SCAN0 gives ordered Mo0.25W0.75O3 (Pm) (+1.6% isotropic strain within the (001) plane) a computed band gap of 3.1 eV.

PBEsol predicts that ZnPb3O4 (Amm2) has a computed band gap of 0.5 eV.

r²SCAN gives Mg2ZrNb3N6 (C2/m) a computed band gap of 0.0 eV.

HSE06 predicts that BaSrAgBi (F-43m) ((111) plane strained biaxially by +2%, remaining dimensions unchanged) has a computed band gap of 0.2 eV.